Calculated properties

HSE run on Ag1 P2 Se2 Tl3 in No. 115 (remark: doubtful: the run may have ended in a false, metastable or unconverged electronic or spin state) finished: calculated VBM–CBM gap = 0.2 eV
HSE run on TlCuF2 in P21/m finished: calculated VBM–CBM gap = 3.3 eV
HSE12 run on (10-10)-oriented Al3 Pt1 Si2 Y3 surface in No. 189, thickness t = 11.8 Å finished: calculated VBM–CBM gap = 0.0 eV
WC run on Al2 Bi1 In8 P8 Sb1 in No. 6, +2% biaxial strain parallel to (010), zero out-of-plane strain finished: calculated VBM–CBM gap = 0.0 eV
HSE run on Ru1 S6 V3 in No. 2 finished: calculated VBM–CBM gap = 0.0 eV
HSE12s+SOC run on α-TeO2 in P41212, +2.4% uniaxial strain along [100] finished: calculated VBM–CBM gap = 4.2 eV [lab value: unstrained TeO2 (α, P41212): optical gap 3.75 eV]
HSE run on FeGeO3 in Pmma, on the lattice of CuGeO3 (remark: doubtful) finished: calculated VBM–CBM gap = 1.1 eV
HSE run on Ba1 C2 O6 Rb2 in No. 166 finished: calculated VBM–CBM gap = 5.3 eV
HSE run on Na2NpTiS4 in P2/m finished: calculated VBM–CBM gap = 0.6 eV
rev-vdW-DF2 run on F1 N1 S1 in No. 114, pressure: 2 GPa finished: calculated VBM–CBM gap = 3.1 eV
r2SCAN+rVV10 run on Au2 Ga1 Sn1 Sr1 in No. 44 finished: calculated VBM–CBM gap = 0.0 eV
HSE run on Be1 Cd2 Se1 Te2 in No. 156 finished: calculated VBM–CBM gap = 1.4 eV
DSH run on ordered Cd0.25Zn0.75Se0.5Te0.5 in No. 160, +1.5% [11-20] uniaxial strain finished: calculated VBM–CBM gap = 1.2 eV
HSE run on Sr3Fe2CmO8 in No. 38 finished: calculated VBM–CBM gap = 1.0 eV
HSE run on B1 Fe3 in No. 121, -3.6% biaxial strain parallel to (100), zero out-of-plane strain finished: calculated VBM–CBM gap = 0.0 eV
HSE run on Ba2CoAl in R3m, on the lattice of Ba2CoGa finished: calculated VBM–CBM gap = 0.0 eV
HSE run on Al3 F17 Sn2 in No. 2 finished: calculated VBM–CBM gap = 6.6 eV
r²SCAN run on Nb1 S1 in No. 8 finished: calculated VBM–CBM gap = 0.0 eV
HSE run on Zn2Ge2AsP3 in C2 finished: calculated VBM–CBM gap = 1.8 eV
r2SCAN+rVV10 run on Cm2Cl3 in No. 12 finished: calculated VBM–CBM gap = 0.8 eV
HSE run on Ag1 Pd1 Se4 in No. 13 finished: calculated VBM–CBM gap = 0.0 eV
r2SCAN+U run on SrFe2O3(O2) in P2/c finished: calculated VBM–CBM gap = 2.4 eV
HSE run on (010)-oriented O8 Ti3 V1 surface in No. 71, thickness t = 9.7 Å finished: calculated VBM–CBM gap = 2.1 eV
r2SCAN+D3(BJ) run on PbGe3C2 in P3m1, -1.5% biaxial strain in the (11-20) plane finished: calculated VBM–CBM gap = 0.0 eV